Simulation summary

## K2Ni4O7 (P-31m)
r2SCAN results
magnetic moment: 0.00 μB per formula unit

## FeCo<sub>3</sub> (Pm-3m)
PBEsol results
remark: doubtful
magnetic moment: 7.43 μB per formula unit

## NaLaFeTaO<sub>6</sub> (F-43m)
PBEsol results
remark: doubtful; another spin order may be lower
magnetic moment: 4.18 μB per formula unit

## Li<sub>2</sub>Se<sub>2</sub> (P6<sub>3</sub>/mmc)
r2SCAN results
magnetic moment: 0.00 μB per formula unit

## ScNi (Pm-3m)
r2SCAN results
magnetic moment: 0.00 μB per formula unit

## RbGaBr3 (Fm-3m)
rev-vdW-DF2 results
magnetic moment: 0.00 μB per formula unit

## NiTe<sub>2</sub>O<sub>6</sub>F<sub>2</sub> (P-3)
N12 results
remark: another spin order may be lower
magnetic moment: 2.00 μB per formula unit

## CoPd<sub>2</sub>Ni (Pmm2)
r2SCAN results
remark: another spin order may be lower
magnetic moment: 3.44 μB per formula unit

## YTi<sub>2</sub>Ga<sub>4</sub> (I4/mmm)
PBEsol results
magnetic moment: 0.00 μB per formula unit

## ZrNiSn half-Heusler
HSE06 results
magnetic moment: 0.00 μB per formula unit

## RuAg<sub>2</sub>Cu<sub>3</sub> (P3m1)
r2SCAN results
remark: another spin order may be lower
magnetic moment: 1.13 μB per formula unit

## RuSbS (Pbca)
r²SCAN+rVV10 results
magnetic moment: 0.00 μB per formula unit

## MnCo<sub>6</sub>As<sub>4</sub> (P-6m2)
r2SCAN results
remark: the magnetic order is undecided
magnetic moment: 7.52 μB per formula unit

## Y<sub>3</sub>Pd (Pnma)
r²SCAN+rVV10 results
magnetic moment: 0.70 μB per formula unit

## Y<sub>2</sub>Fe<sub>2</sub>Si<sub>2</sub>C (C2/m)
r2SCAN results
magnetic moment: 0.00 μB per formula unit

## Mg<sub>3</sub>Ti<sub>2</sub>C (P6<sub>3</sub>/mmc)
r2SCAN results
magnetic moment: 0.00 μB per formula unit

## LaSF (P4/nmm)
r2SCAN results
magnetic moment: 0.00 μB per formula unit

## BaFeSi<sub>4</sub>O<sub>10</sub> (P4/ncc)
r²SCAN+rVV10 results
remark: in its own antiferromagnetic order
magnetic moment: 0.00 μB per formula unit

## FeCo<sub>2</sub>CSn (P4/mmm)
revTPSS results
remark: another spin order may be lower
magnetic moment: 2.76 μB per formula unit

## Cs<sub>2</sub>KTaS<sub>4</sub> (P2<sub>1</sub>2<sub>1</sub>2<sub>1</sub>)
r2SCAN results
magnetic moment: 0.00 μB per formula unit

## Co3Sn4Ge3 (Im-3m)
r2SCAN results
remark: the magnetic order is undecided
magnetic moment: 0.00 μB per formula unit

## Zn<sub>3</sub>Cu<sub>5</sub>O<sub>8</sub> (P4mm)
r²SCAN+rVV10 results
remark: another spin order may be lower
magnetic moment: 1.05 μB per formula unit

## CrSnTe<sub>2</sub> (R-3m)
r²SCAN+rVV10 results
magnetic moment: 4.03 μB per formula unit

## Mn<sub>2</sub>Fe<sub>2</sub>Co<sub>10</sub>NiPd (I4/mmm)
PBEsol results
remark: another spin order may be lower
magnetic moment: 21.30 μB per formula unit

## CeScSi (I4/mmm)
r²SCAN+rVV10 results
magnetic moment: 2.0 μB per formula unit

## Sr<sub>2</sub>UNiO<sub>6</sub> (Fm-3m)
PBEsol+SOC results
remark: another spin order may be lower
magnetic moment: 1.99 μB per formula unit

## Tl<sub>2</sub>HgCdInTa<sub>3</sub>O<sub>14</sub> (C2/c)
r²SCAN+rVV10 results
magnetic moment: 0.00 μB per formula unit

## NaNiAsH (P-6m2)
r2SCAN results
magnetic moment: 0.00 μB per formula unit

## C15 ZrFe2 (Fd-3m)
PBE results
magnetic moment: 2.94 μB per formula unit

## NH4CrI3 (Cc)
r²SCAN+rVV10 results
magnetic moment: 0.00 μB per formula unit

## monoclinic CsI3Tl (Cm)
r²SCAN+rVV10 results
magnetic moment: 0.00 μB per formula unit

## PrAlO3 (R-3c)
PBE results
remark: 4f moments left out
magnetic moment: 0.00 μB per formula unit